NaOH·H2O [Pbca, #61] (scheme: MBD-FI, parts: layers) was studied in HSE06+TS (on r2SCAN+rVV10's structures), where its exfoliation energy from HSE06 with the Tkatchenko–Scheffler correction equals 43.6 meV/Å².